{"formula": "Cd₄TeSSe₂", "sg": "P3m1, no. 156", "case": "SL with (m, n) = (1, 1)", "xc": "r2SCAN+rVV10", "hole effective mass (harmonic mean over directions) [m0]": 0.254}
{"formula": "rock-salt BaS", "sg": "Fm-3m", "case": "+1.5% biaxial strain in the (111) plane, other dimensions held", "xc": "GGA-PBEsol", "hole effective mass (harmonic mean over directions) [m0]": 0.558, "E_strained − E_unstrained [meV per atom]": 4.283, "mean biaxial stress (tension positive) [GPa]": 1.484}